Sc3CrRu4 [No. 123], 99Ru Mössbauer resonance / r2SCAN / mean isomer shift δ with respect to metallic ruthenium -0.08 mm/s